Computed values

Within r²SCAN+U, Mg₂TaMoO₆ (P2₁/m) is found to have an electron density-of-states effective mass of 1.4 m_0, a N_c at 300 K of 4.1e+19 cm⁻³, an energy separation to the next conduction band of the same spin of 0.18 eV, a m_h* of 4.8 m_0, a hole DOS mass m_dh of 8.4 m_0 and a hole effective density of states (Nv) at 300 K of 6.1e+20 cm⁻³.